Calculated properties

Formula; Theory; Spin moment of Co [μB]; Spin moment of Mn [μB]; experimental value
Heusler Co2MnSn; PBE; 1.00; 3.15; ordered moment = 0.75 μB (L2_1, for Co), ordered moment = 4 μB (L2_1, for Mn)